DFT results

We ran PBE on LaCo$_5$P$_3$ [Cmcm] and found that its calculated gap between occupied and unoccupied bands at the sampled k-points (may overestimate the band gap, reported as 0 below 0.1 eV) is 0.00 eV.